Calculated properties

V2CrCo [P4/mmm, #123] by DFT (r2SCAN) (remark: doubtful) => total spin moment per formula unit 1.10 μB
BaSrBi [I4/mmm, #139] by r2SCAN+rVV10 => magnetic moment per formula unit 0.00 μB
HfTiMo2 [Fm-3m, #225] by DFT (r2SCAN) => total spin moment 0.00 μB/formula unit
NaV3O6 [P63/m, #176] by DFT (r2SCAN) => magnetic moment per formula unit 4.0 μB
Gd2TiAlO6 [P4/mmm, #123] by DFT (PBEsol) (remark: another spin order may be lower) => net moment 13.02 μB per formula unit
Ac3P2S [Immm] by DFT (r2SCAN) => total spin moment 0.00 μB per formula unit
Co2Ni [Pnma, #62] by DFT (r2SCAN) => net moment per formula unit 4.37 μB
Cd4In5Ga3S16 [R-3m, #166] by DFT (r2SCAN) => magnetic moment 0.00 μB per formula unit
CrSnSeO4 [P1, #1] by r2SCAN+U+rVV10 (remark: the magnetic order is undecided) => net magnetic moment 2.22 μB/formula unit
TmIn3 [Pm-3m] by PBEsol+U (remark: other calculations of this phase find no net moment) => magnetic moment per formula unit 1.13 μB
L12 Fe3Ge by DFT (LDA) => total magnetic moment 6.31 μB/formula unit
CaCu3V4O12 [R-3, #148] by r2SCAN+U => net moment 1.0 μB/formula unit
BaPtGe2 [Cmcm] by DFT (r2SCAN) => net moment per formula unit 0.00 μB
Y4Pt3 [P4/mmm, #123] by DFT (r2SCAN) => net moment 0.00 μB per formula unit
LiVO3 [C2/c] by DFT (r2SCAN) => total magnetic moment 0.00 μB per formula unit
β-FeB [Pnma] by revPBE+D3 => total magnetic moment 1.1 μB/formula unit
Y2NiAs2 [P63/mmc] by DFT (r2SCAN) => magnetic moment 0.00 μB/formula unit
BaMgSn [P4/nmm] by DFT (r2SCAN) => total magnetic moment per formula unit 0.00 μB
Ru3AlSi2 [Pmma, #51] by DFT (r2SCAN) => total spin moment 0.00 μB/formula unit
Cu9(PO4)8 [P-1] by r2SCAN+U (remark: the magnetic order is undecided) => total magnetic moment per formula unit 3.00 μB
Zr3Mn8In [P3m1, #156] by DFT (r2SCAN) => total spin moment 0.00 μB/formula unit
Ni7B [C2/m, #12] by DFT (r2SCAN) (remark: the magnetic order is undecided) => total spin moment 3.02 μB per formula unit
CsK2V2F9 [P63/mmc, #194] by PBE+U (remark: another spin order may be lower) => total magnetic moment per formula unit 4.00 μB
Heusler Mn2VGa [Fm-3m, #225] by r2SCAN0 => magnetic moment per formula unit 5.17 μB